According to r2SCAN with HSE06 band edges, antisite tellurium on the oxygen sublattice in Ag1 La1 O1 Te1 (P4/nmm) (remark: further charges may be stable) has an E_ZPL (hole capture, initial charge -2) of 1.93 eV, a lattice relaxation energy for hole capture by the -2 charge state of 0.41 eV, an average phonon energy for hole capture in charge state -2 of 16 meV, a lower-bound estimate of the Huang–Rhys parameter S for hole trapping in charge state -2 of 25.9, a ΔEb (classical, nonradiative hole capture, q = -2) of 1.41 eV and a PL peak position for radiative hole capture by the -2 charge state of 1.52 eV. At the r²SCAN level, C3 F1 La2 Na1 O9 (P6̄m2) shows a minimum C–O interatomic distance of 1.28 Å, a minimum La–F interatomic distance of 2.38 Å and a minimum Na–O interatomic distance of 2.38 Å.